Simulation summary

In2Al3P2Sb3 [R3m] by PET-MAD-S 1.6 (machine-learned potential) => volume per atom 27.7 Å^3/atom
BaGeSe3 [Cmce] by r2SCAN+rVV10 => selenium 4p band centre (filled states only, valence band top at zero) -1.99 eV
V6Mo3MnCr2 [Cmmm] by PET-OMat-S (machine-learned potential) => min. optical phonon freq. at Γ (imag. as negative) 144.6 cm^-1
Sr₂GeO₄ [P2₁/c, monoclinic] by derived from HSE06, and from the Bethe-Salpeter equation (on r2SCAN's bands, from G0W0's gap), with any spin-orbit correction => first bright exciton energy with spin-orbit correction 5.95 eV
Pm-3n Nb3Sn(100) on R-3c Al2O3(11-23) by r2SCAN+rVV10 (remark: this method failed a lab check: work of separation) => W_sep 2.12 J/m²
Mg(VO)2(PO4)2 [C2] by hybrid DFT (HSE06) => largest absolute integrated magnetization in any V atomic sphere 0.70 Bohr magnetons
CoF2 [P42/mnm] by r2SCAN+U => largest altermagnetic band splitting 0.40 eV, average altermagnetic (AM) splitting of opposite-spin bands 0.043 eV, energy by which the lowest altermagnetic ordering is favored over its best non-AM competitor 2.2 meV per magnetic atom
intermetallic SrPdGa₃ [I4mm, tetragonal] by DFT (r2SCAN) => shear modulus of elasticity 31.9 GPa, modulus of elasticity 83.2 GPa, Poisson's ratio 0.31, mass density 6.55 g/cc, incompressibility K 70.6 GPa, A^U 0.34
UPdAs₂ (uranium palladium arsenide) [P4/nmm, tetragonal] by DFT (r2SCAN) => shortest Pd–As distance 2.66 angstrom, As–As nearest-neighbor distance 2.83 angstrom, shortest U–As distance 2.94 angstrom
intermetallic Nb₇Ni [Im3̄m, cubic], on the lattice of V7Ni by WC => total magnetic moment per atom 0.00 μB/atom
HfNb₃O₆ (hafnium niobium oxide) [R3̄, rhombohedral] by hybrid DFT (HSE06) => calculated minimum direct energy gap 2.235 eV
Rb₂TcI₂Cl₄ [I4/mmm, tetragonal] by r2SCAN+rVV10 => electron effective mass m* 6.80 m_e